Mn₄OF₆ (P4₂/nmc, no. 137) by r²SCAN → total magnetic moment per formula unit 0.00 μ_B